tetragonal HgCdAs2P2 in P41 / r²SCAN / cell volume: 602.9 Å³ / number of atoms in the cell: 24 / volume per atom: 25.12 Å³
cubic LuNi2H6 in Fm-3m / r²SCAN / cell volume (Z = 4): 287.3 Å³ / volume per atom: 7.980 Å³